{"compound": "C15H15FN4O4", "space_group": "P-1, #2", "method": "r2SCAN+rVV10 shifted to the HSE06 gap", "n(589 nm) at 11° from the b axis": 1.49, "refractive index n for 589 nm light polarised at 26° to the c axis": 1.88, "RI at 589 nm (vibration direction 55° from a)": 1.93}
{"compound": "Re6 S11 Sr2", "space_group": "R-3c, #167", "method": "r2SCAN shifted to the HSE06 gap", "refractive index for 589 nm light polarised normal to the c axis": 3.48, "index of refraction along c at a wavelength of 589 nm": 3.73}
{"compound": "PbZnSn2Cl8", "space_group": "P-1", "method": "r2SCAN+rVV10 shifted to the HSE06 gap", "n(589 nm) at 42° from the b axis": 2.17, "RI at 589 nm (vibration direction 40° from a)": 2.20, "refractive index n for 589 nm light polarised at 28° to the c axis": 2.32}
{"compound": "C13H14ClN3O3", "space_group": "P-1, #2", "method": "r2SCAN+rVV10 shifted to the HSE06 gap", "RI at 589 nm (vibration direction 25° from a)": 1.51, "refractive index n for 589 nm light polarised at 19° to the c axis": 1.87, "n(589 nm) at 36° from the b axis": 1.99}
{"compound": "Ca1 Mn2 P2", "space_group": "P-3m1, #164", "method": "r2SCAN shifted to the HSE06 gap", "refractive index for 589 nm light polarised normal to the c axis": 3.99, "index of refraction along c at a wavelength of 589 nm": 4.34}
{"compound": "Nb1 O12 P4", "space_group": "C2/c, #15", "method": "r2SCAN shifted to the HSE06 gap", "refractive index n_b at 589 nm": 1.66, "refractive index n for 589 nm light polarised at 46° to the c axis": 1.67, "RI at 589 nm (vibration direction 14° from a)": 1.75}
{"compound": "Ac1 K2 La1 S4", "space_group": "P2/m, #10", "method": "r2SCAN+rVV10 shifted to the HSE06 gap", "RI (λ = 589 nm, ⊥ ab plane)": 2.11, "refractive index n_b at 589 nm": 2.24, "index of refraction along a at a wavelength of 589 nm": 2.24}
{"compound": "Au1 Rb1 Se1", "space_group": "Pmma, #51", "method": "r2SCAN+rVV10 shifted to the HSE06 gap", "index of refraction along a at a wavelength of 589 nm": 3.69, "refractive index n_b at 589 nm": 2.03, "index of refraction along c at a wavelength of 589 nm": 2.60}
{"compound": "CsLiOsH6", "space_group": "Cm", "method": "r2SCAN shifted to the HSE06 gap", "n(589 nm) for E ⊥ bc": 1.91, "index of refraction along c at a wavelength of 589 nm": 1.95, "refractive index n_b at 589 nm": 2.23}
{"compound": "Li2 O8 P2 W1", "space_group": "P21/c, #14", "method": "r2SCAN+U shifted to the HSE06 gap", "RI at 589 nm (vibration direction 7° from a)": 1.83, "n(589 nm) nearly ⊥ ab": 1.88, "refractive index n_b at 589 nm": 1.88}
{"compound": "Cs2ZnPb", "space_group": "Cmcm", "method": "r2SCAN shifted to the HSE06 gap+SOC", "index of refraction along a at a wavelength of 589 nm": 2.60, "refractive index n_b at 589 nm": 3.29, "index of refraction along c at a wavelength of 589 nm": 2.63}
{"compound": "Br6 Ca2 Sn1", "space_group": "R-3m, #166", "method": "r2SCAN+rVV10 shifted to the HSE06 gap", "refractive index for 589 nm light polarised normal to the c axis": 2.07, "index of refraction along c at a wavelength of 589 nm": 2.02}
{"compound": "F6 Ir1 Li1 Pd1", "space_group": "P-31c, #163", "method": "r2SCAN shifted to the HSE06 gap", "refractive index for 589 nm light polarised normal to the c axis": 2.40, "index of refraction along c at a wavelength of 589 nm": 2.51}
{"compound": "Co1 Cu1 La2 O6", "space_group": "R-3, #148", "method": "r2SCAN+U shifted to the HSE06 gap", "refractive index for 589 nm light polarised normal to the c axis": 4.27, "index of refraction along c at a wavelength of 589 nm": 4.15}
{"compound": "C13H17ClN4O4", "space_group": "P21, #4", "method": "r2SCAN+rVV10 shifted to the HSE06 gap", "RI at 589 nm (vibration direction 41° from a)": 1.58, "refractive index n_b at 589 nm": 1.79, "refractive index n for 589 nm light polarised at 48° to the c axis": 1.86}
{"compound": "Bi1 La1 O4", "space_group": "I41/a, #88", "method": "r2SCAN shifted to the HSE06 gap", "refractive index for 589 nm light polarised normal to the c axis": 2.31, "index of refraction along c at a wavelength of 589 nm": 2.27}